First-principles data

Task: estimate the r2SCAN+rVV10 result for a random solid solution of CdxPb1−xSe (x = 0.75) (P6_3mc) (remark: The cell didn't keep the structure that is given, since its atoms moved up to 1.0 Å from their sites, so its values are those of a distorted form).
Answer: average length of the cadmium–selenium bonds in this structure 2.65 Å and average length of the lead–selenium bonds in this structure 2.93 Å